{"formula": "ScIn2AlO6", "sg": "R3", "xc": "r2SCAN", "highest polar longitudinal frequency [cm-1]": 706}
{"formula": "Zr3RuOs2", "sg": "No. 164", "xc": "r2SCAN", "density [g/cm³]": 11.97, "energy above competing phases [meV/atom]": -1, "cohesive energy [eV/atom]": 7.23, "states at Fermi level [per eV per atom]": 0.20}
{"formula": "anti-K2NiF4-type Ba4Sb2O", "xc": "r²SCAN+SOC", "remark": "The undoped crystal's own electrons and holes change the coefficient by 10 μV/K or more up to 10¹⁸ per cm³ at 900 K, and the second set's often at heavier doping and lower temperature too. Those values hang on the gap, and on giving electrons and holes the same relaxation time. r2SCAN usually makes a gap too narrow. HSE06 gives these bands a gap of 0.95 eV", "undoped conductivity over relaxation time (600 K) [×10¹⁸ per Ω m s]": 0.0021, "undoped conductivity over relaxation time (900 K) [×10¹⁸ per Ω m s]": 0.043}
{"formula": "rhombohedral NaRhO2 (0001)/tetragonal InPS4 (100) heterostructure", "xc": "r²SCAN+rVV10 with HSE06 band edges", "valence offset (film less substrate) [eV]": 1.19, "conduction offset (film less substrate) [eV]": 0.97}
{"formula": "BaEuI2Br2", "sg": "No. 13", "xc": "r²SCAN+rVV10", "electrons per atom (filled shells, Ba 5p)": 6.0, "band centre from the valence band top (filled shells, Ba 5p) [eV]": -14.67, "electrons per atom (filled shells, Eu 5d)": 1.2, "electrons per atom (filled shells, Eu 4f)": 7.0, "band centre from the valence band top (filled shells, Eu 4f) [eV]": -0.06, "electrons per atom (filled shells, I 5p)": 5.6}
{"formula": "SrCaCo(PO4)2", "sg": "P-1", "xc": "r²SCAN+U", "mean Bader basin volume (Sr) [Å³]": 17.4, "mean Bader basin volume (Ca) [Å³]": 11.6, "mean Bader basin volume (Co) [Å³]": 9.9, "mean Bader basin volume (P) [Å³]": 2.8, "mean Bader basin volume (O) [Å³]": 14.9}
{"formula": "La3IrBiO", "sg": "No. 11", "xc": "r²SCAN+rVV10", "wavelength (dip in reflectance) [nm]": 720, "reflectance (dip in reflectance) [%]": 36}
{"formula": "BaYMn2O5", "sg": "P4/mmm", "case": "neutral Y vacancy, Y-rich", "xc": "r²SCAN+U", "unrelaxed formation energy [eV]": 10.79, "change of net moment [μB]": 0.0}